Simulation summary

Calculations on Hg4Br [#12] with r2SCAN+rVV10 yield an absorption of a small sphere in water (400 to 700 nm) of 13 μm²/μm³ and an absorption of a small sphere in water (700 to 1350 nm) of 4.5 μm²/μm³.